Q: What does PBEsol+D3(BJ) give for GaAlSb2 (R3m)?
A: The unit cell volume (hexagonal axes) is 335.8 Å³, the number of formula units Z is 3 and the volume per atom is 27.98 Å³.

Q: What does LDA give for CuGa2PSe2 (I-4m2)?
A: The unit cell volume is 247.8 Å³ and the number of formula units Z is 2.

Task: estimate the r2SCAN result for LiCd4As3 (Imm2).
Answer: unit cell volume (16 atoms) 390.9 Å³ and volume per atom 24.43 Å³

Q: What does LDA give for TaPtS2Se2 (C2/m)?
A: The unit cell volume is 241.7 Å³ and the number of formula units Z is 2.

Q: What does PET-OMAD-S (machine-learned potential) give for CuAu3In8 (Pm-3m)?
A: The unit cell volume (12 atoms) is 270.8 Å³.

Q: What does PBEsol give for BaSrSnO4 (Cmcm)?
A: The unit cell volume (Z = 4) is 433.6 Å³.

Task: estimate the PET-OMat-S (machine-learned potential) result for MnCoGa (I4mm).
Answer: unit cell volume (Z = 2) 76.56 Å³

Q: What does r2SCAN+rVV10 give for Bi2IrO5(O2) (P1)?
A: The unit cell volume (Z = 2) is 251.6 Å³.

Q: What does r2SCAN-L give for RbMoSeO6 (P312)?
A: The unit cell volume (Z = 1) is 142.9 Å³.

Task: estimate the r2SCAN+rVV10 result for ScInS2 (R-3m).
Answer: unit cell volume (hexagonal axes, 12 atoms) 267.2 Å³

Task: estimate the PBEsol+D3 result for CdZn2Te3 (Cc).
Answer: unit cell volume (Z = 4) 713.2 Å³

Q: What does PBE give for RuCo2 (P-3m1)?
A: The unit cell volume is 36.14 Å³ and the number of atoms in the cell is 3.

Task: estimate the r2SCAN+rVV10 result for monazite lanthanum phosphate.
Answer: unit cell volume 304.8 Å³, number of formula units Z 4 and volume per atom 12.70 Å³

Task: estimate the MACE-MPA-0 (machine-learned potential) result for GaBP2 (P-4m2).
Answer: unit cell volume (Z = 1) 62.31 Å³ and volume per atom 15.58 Å³

Task: estimate the MEAM (force field) result for PtNi4 (I4/m).
Answer: unit cell volume (Z = 2) 117.4 Å³

Q: What does PBEsol give for TiMo (Pm-3m)?
A: The unit cell volume is 30.58 Å³ and the number of formula units Z is 1.

Q: What does r2SCAN+rVV10 give for C18H20Ag2N4O6S2 (P-1)?
A: The unit cell volume is 509.6 Å³ and the number of formula units Z is 1.

Task: estimate the PBEsol result for Cs2AuInBr6 (P4/mmm).
Answer: unit cell volume 327.2 Å³, number of atoms in the cell 10 and volume per atom 32.72 Å³

Q: What does LDA give for indium arsenide (Pa-3)?
A: The unit cell volume (Z = 8) is 400.9 Å³.

Q: What does rSCAN give for LaYCoNiSe6 (R3)?
A: The unit cell volume (hexagonal axes, 30 atoms) is 622.4 Å³ and the volume per atom is 20.75 Å³.

Q: What does r2SCAN give for Na2YAgI5Br (P1)?
A: The unit cell volume (Z = 1) is 379.4 Å³ and the volume per atom is 37.94 Å³.

Task: estimate the SevenNet-0 (machine-learned potential) result for MgZn5O6 (P3m1).
Answer: unit cell volume (12 atoms) 148.5 Å³

Q: What does r2SCAN+rVV10 give for RbBe2F5 (R3)?
A: The unit cell volume (hexagonal axes, Z = 6) is 649.9 Å³.

Q: What does PBEsol give for TlF (Pm-3m)?
A: The unit cell volume (Z = 1) is 36.65 Å³.